crystal & space group & method & result \\
\hline
Cu$_2$SiSr$_2$ & C2/c, No. 15 & r²SCAN & formation energy relative to the convex hull 73 meV/atom; cohesive energy (E$_{coh}$) 3.43 eV per atom; density of states at the Fermi energy 0.22 per eV per atom; bare electronic specific heat coefficient γ 2.60 mJ/(mol K²); density 4.82 g/cm3 \\
Ir2PdZn4 & I4/mmm & r²SCAN & formation energy relative to the convex hull 25 meV/atom; cohesive energy (E$_{coh}$) 3.81 eV per atom; density of states at the Fermi energy 0.18 per eV per atom; bare electronic specific heat coefficient γ 2.94 mJ/(mol K²); density 11.89 g/cm3; spin-orbit-corrected formation energy per atom -0.336 eV per atom \\
MgPd$_4$Ti$_2$Zn & R$\bar{3}$m, No. 166 & r²SCAN & formation energy relative to the convex hull 43 meV/atom; cohesive energy (E$_{coh}$) 4.22 eV per atom; density of states at the Fermi energy 0.70 per eV per atom; bare electronic specific heat coefficient γ 13.20 mJ/(mol K²); density 8.36 g/cm3 \\
CoMn$_3$ & Cmcm, No. 63 & r²SCAN & formation energy relative to the convex hull 64 meV/atom; cohesive energy (E$_{coh}$) 3.71 eV per atom; density of states at the Fermi energy 0.46 per eV per atom; bare electronic specific heat coefficient γ 4.32 mJ/(mol K²); density 7.21 g/cm3 \\
Al$_4$GaZn & P2$_1$/m, No. 11 & r²SCAN & formation energy relative to the convex hull 54 meV/atom; cohesive energy (E$_{coh}$) 3.06 eV per atom; density of states at the Fermi energy 0.35 per eV per atom; bare electronic specific heat coefficient γ 4.86 mJ/(mol K²); density 4.23 g/cm3 \\
La2InF2 & I4/mmm & r²SCAN & formation energy relative to the convex hull 28 meV/atom; cohesive energy (E$_{coh}$) 5.06 eV per atom; density of states at the Fermi energy 0.39 per eV per atom; bare electronic specific heat coefficient γ 4.65 mJ/(mol K²); density 6.32 g/cm3 \\
GeMnPt$_5$ & P4/mmm, No. 123 & r²SCAN & formation energy relative to the convex hull 0.0 meV/atom; cohesive energy (E$_{coh}$) 5.55 eV per atom; density of states at the Fermi energy 0.54 per eV per atom; bare electronic specific heat coefficient γ 8.96 mJ/(mol K²); density 16.66 g/cm3; spin-orbit-corrected formation energy per atom -0.443 eV per atom \\
GaGe$_2$Ta$_5$ & I4/mcm, No. 140 & r²SCAN & formation energy relative to the convex hull 24 meV/atom; cohesive energy (E$_{coh}$) 6.69 eV per atom; density of states at the Fermi energy 0.63 per eV per atom; bare electronic specific heat coefficient γ 11.84 mJ/(mol K²); density 14.1 g/cm3; spin-orbit-corrected formation energy per atom -0.411 eV per atom \\
S$_2$SeTa$_2$ & P2$_1$/m, No. 11 & r²SCAN & formation energy relative to the convex hull 28 meV/atom; cohesive energy (E$_{coh}$) 5.94 eV per atom; density of states at the Fermi energy 0.41 per eV per atom; bare electronic specific heat coefficient γ 4.80 mJ/(mol K²); density 8.86 g/cm3; spin-orbit-corrected formation energy per atom -1.069 eV per atom \\
orthorhombic NiO$_3$Pr & - & r2SCAN+U & formation energy relative to the convex hull 0.0 meV/atom; density of states at the Fermi energy 0.12 per eV per atom; bare electronic specific heat coefficient γ 1.45 mJ/(mol K²); density 7.31 g/cm3; M$_{tot}$ (excl. 4f) 1 μB per formula unit \\
Zn7Al & I4/mmm & r²SCAN & formation energy relative to the convex hull 36 meV/atom; cohesive energy (E$_{coh}$) 1.70 eV per atom; density of states at the Fermi energy 0.29 per eV per atom; bare electronic specific heat coefficient γ 5.36 mJ/(mol K²); density 6.89 g/cm3 \\
Sr2AgAu2 & Immm & r²SCAN & formation energy relative to the convex hull 33 meV/atom; cohesive energy (E$_{coh}$) 3.30 eV per atom; density of states at the Fermi energy 0.44 per eV per atom; bare electronic specific heat coefficient γ 5.20 mJ/(mol K²); density 8.46 g/cm3; spin-orbit-corrected formation energy per atom -0.638 eV per atom \\
RhSn$_4$ & P3$_1$21, No. 152 & r²SCAN & formation energy relative to the convex hull 25 meV/atom; cohesive energy (E$_{coh}$) 3.92 eV per atom; density of states at the Fermi energy 0.35 per eV per atom; bare electronic specific heat coefficient γ 4.05 mJ/(mol K²); density 8.23 g/cm3; spin-orbit-corrected formation energy per atom -0.215 eV per atom \\
BNi$_2$Rh$_4$Sn$_2$ & I4/mmm, No. 139 & r²SCAN & formation energy relative to the convex hull 9 meV/atom; cohesive energy (E$_{coh}$) 5.24 eV per atom; density of states at the Fermi energy 0.54 per eV per atom; bare electronic specific heat coefficient γ 11.43 mJ/(mol K²); density 10.55 g/cm3; spin-orbit-corrected formation energy per atom -0.373 eV per atom \\
InMg$_2$Sn$_2$Sr & P$\bar{3}$m1, No. 164 & r²SCAN & formation energy relative to the convex hull 84 meV/atom; cohesive energy (E$_{coh}$) 2.72 eV per atom; density of states at the Fermi energy 0.41 per eV per atom; bare electronic specific heat coefficient γ 5.88 mJ/(mol K²); density 4.93 g/cm3; spin-orbit-corrected formation energy per atom -0.365 eV per atom \\
Al$_5$IrSc$_6$ & Cmmm, No. 65 & r²SCAN & formation energy relative to the convex hull 45 meV/atom; cohesive energy (E$_{coh}$) 4.68 eV per atom; density of states at the Fermi energy 0.32 per eV per atom; bare electronic specific heat coefficient γ 9.0 mJ/(mol K²); density 4.43 g/cm3; spin-orbit-corrected formation energy per atom -0.577 eV per atom \\